Compound, Space group, Case, Method, Remark, Result
BaPd2Ga2, C2/c, -, r²SCAN, -, single-crystal elastic constant C46 3.9 GPa
orthorhombic Sc₂MgRh, Immm, -, r²SCAN, -, "mean ε2 over 800–2500 nm (interband only, no Drude term) 31"
cubic MgCu₄Au, F4̄3m, -, r²SCAN, -, imaginary dielectric function ε_2 (interband only) at 0.5 eV 105; imaginary dielectric function ε_2 (interband only) at 0.75 eV 75; imaginary dielectric function ε_2 (interband only) at 1 eV 30; imaginary dielectric function ε_2 (interband only) at 1.25 eV 26; imaginary dielectric function ε_2 (interband only) at 1.5 eV 16; imaginary dielectric function ε_2 (interband only) at 2 eV 10
monoclinic Lu₈Y₇GaO₁₆(O₂)₈, Cm, -, r²SCAN, -, net spin moment 0.0 Bohr magnetons per atom
orthorhombic Bi₂OS₂, Ibam, -, r²SCAN+rVV10 shifted to the HSE06 gap, -, long-wavelength limit of the optical refractive index n_∞ 3.32; high-frequency dielectric constant 11.1; n at 589 nm 3.99; long-wavelength Δn 0.670; Δn(589 nm) 1.203; direct absorption onset at α = 1 μm⁻¹ 2.32 eV
tetragonal YNbO₄, I4₁/amd, on the lattice of YVO4, PBEsol, -, frequency of the lowest Γ-point optical mode (negative values denote imaginary frequencies) -92.54 cm-1; direction-averaged optical dielectric constant 4.215; directionally averaged long-wavelength refractive index 2.053; optical birefringence (extraordinary minus ordinary) 0.149
orthorhombic SrHo₂S₄, Pnma, -, HSE06, 4f levels left out, calculated band gap 2.7 eV
Mg3Pd4Ga2, P-3m1, +1.2% biaxial strain in the (0001) plane, MACE-MPA-0 (machine-learned potential), -, volume 16 A^3/atom
tetragonal MgZn₂O₃, I4/mmm, +1.6% biaxial strain in the (001) plane, PBEsol, -, "frequency of the lowest Γ-point optical mode (negative values denote imaginary frequencies) 122.0 cm-1; lattice thermal conductivity at 300 K, averaged over x, y and z 9.269 W/m·K; κ_lat ⊥ c at 300 K 9.963 W/m·K; orientation-averaged phonon thermal conductivity at 300 K for isotopically pure material 9.355 W/m·K"
monoclinic Na₂Cd₂O₃, P2₁/c, -, r²SCAN, -, mean net atomic charge of Na from Bader analysis 0.86 e; mean net atomic charge of Cd from Bader analysis 1.11 e; mean net atomic charge of O from Bader analysis -1.31 e
Ba2PtBi3, Fmmm, -, r²SCAN+rVV10, -, plasma frequency ω_p 2.96 eV; RMS Fermi velocity 4.80 ×10⁵ m/s; resistivity–mean free path product (ρλ) 29.7 ×10⁻¹⁶ Ω m²; smallest principal plasma frequency 1.42 eV; largest intraband plasma frequency 4.18 eV; ρ × λ (best axis) 16.3 ×10⁻¹⁶ Ω m²
Ca2NiRuSn4, Amm2, -, r²SCAN, -, "absorption cross section per particle volume (C_abs/V) for a small sphere immersed in water, 400 to 700 nm 15 μm²/μm³; absorption cross section per particle volume (C_abs/V) for a small sphere immersed in water, 700 to 1350 nm 7.1 μm²/μm³"